Compound & Space group & Case & Theory & Remark & Result & lab value \\
\hline
Ni$_7$B$_3$ & P6$_3$mc & - & r2SCAN & - & energy of formation -0.26 eV/atom & - \\
LaSc$_2$Cu$_4$Al & R$\bar{3}$m & - & r2SCAN & - & electrons per atom (filled shells, La 5d) 2.3; band centre from the Fermi level (filled shells, La 5d) -1.56 eV; electrons per atom (filled shells, La 4f) 0.1; band centre from the Fermi level (filled shells, La 4f) -1.46 eV; electrons per atom (filled shells, Sc 3d) 2.0; band centre from the Fermi level (filled shells, Sc 3d) -1.94 eV & - \\
La$_4$Ge$_3$ & I$\bar{4}$3d & - & HSE06 with spin–orbit coupling & - & undoped carriers of each sign (300 K) 1.5e+19 per cm³; undoped carriers of each sign (600 K) 3.8e+19 per cm³; undoped carriers of each sign (900 K) 8.9e+19 per cm³ & - \\
ScHf$_3$N$_4$ & Pm$\bar{3}$m & - & r2SCAN & - & states at the Fermi level per eV per atom of its element (Sc 3d) 0.39; states at the Fermi level per eV per atom of its element (Hf 5d) 0.42; states at the Fermi level per eV per atom of its element (N 2p) 0.084 & - \\
RuSn4 & I4/mmm & - & r2SCAN & - & interband ε2 (3 eV) 24; interband ε2 (5 eV) 7.5 & - \\
TiTaGe & P4/nmm & - & PBEsol & - & lowest optical phonon at the zone centre (negative if imaginary) 71.77 cm⁻¹ & - \\
Ca2Ag5F12 & P-1 & - & r2SCAN shifted to the HSE06 gap & - & refractive index at 589 nm (at 39° from a) 2.15; refractive index at 589 nm (at 19° from b) 1.92; refractive index at 589 nm (at 20° from c) 1.99 & - \\
Tl$_2$ScGaCl$_6$ & R$\bar{3}$ & - & r2SCAN+rVV10 & - & mean Bader basin volume (Tl) 32.5 Å³; mean Bader basin volume (Sc) 9.5 Å³; mean Bader basin volume (Ga) 22.2 Å³; mean Bader basin volume (Cl) 30.3 Å³ & - \\
SrMgBiF & P4/nmm & - & r2SCAN+rVV10 & - & shear modulus 27.0 GPa; Young's modulus 67.5 GPa; Poisson ratio 0.25; density 5.88 g/cm³; hydrostatic bulk modulus 44.6 GPa; universal anisotropy index 0.40 & - \\
α-GeTe & - & temperature: 300 & Boltzmann equation in PET-MAD, on a structure that the potential relaxed and DFT didn't & - & share of the lattice thermal conductivity that is tunnelling between modes at 300 K by the Boltzmann equation in a learned potential 1.00 %; share of the heat-carrying phonons' scattering that is by four-phonon collisions at 300 K by the Boltzmann equation in a learned potential 18.0 %; free path beyond which half of the heat is carried at 300 K by the Boltzmann equation in a learned potential 15.5 nm; lattice thermal conductivity along a at 300 K by the Boltzmann equation in a learned potential 4.96 W/(m K); lattice thermal conductivity along b at 300 K by the Boltzmann equation in a learned potential 4.96 W/(m K); lattice thermal conductivity along c at 300 K by the Boltzmann equation in a learned potential 2.69 W/(m K) & thermal conductivity 3.37 W/(m K) (rhombohedral, polycrystal, 7.8e+20 carriers per cm³, 298 K, lattice part), thermal conductivity 8 W/(m K) (rhombohedral, 300 K, total, p-type with high carrier concentration) \\
Ba7Sr2Al6O18 & Pnnm & - & r2SCAN & - & calculated band gap 4.40 eV & - \\
monolayer SnS contacted by Ni(111) & - & - & r2SCAN+rVV10 with HSE06 band edges & this method failed a lab check: a barrier's change between two contacts, against spectra & electron barrier 0.692 eV; hole barrier 1.446 eV & - \\
P$\bar{4}$m2 InGaSb$_2$(001) [zincblende (100)]/R$\bar{3}$m Ca$_2$AsI(10$\bar{1}$4) interface & - & - & r2SCAN+rVV10 & - & work of separation 0.924 J/m²; shortest distance across 2.72 Å; interface dipole 1.19 eV & - \\
SrPS$_4$ & P$\bar{1}$ & - & HSE06 & doubtful: it includes the strain energy of another functional's geometry & energy of formation -0.98 eV/atom & - \\
ZnSiAsP & I2$_1$2$_1$2$_1$ & - & r2SCAN & - & band gap's slope at 300 K (by vibrations at a fixed lattice) -0.28 meV/K; band gap's zero point shift (by vibrations at a fixed lattice) -64 meV; band gap's shift at 300 K (by vibrations at a fixed lattice) -118 meV & - \\
BaCa$_2$Si$_6$ & Immm & - & r2SCAN & - & states at the Fermi level 0.15 per eV per atom & - \\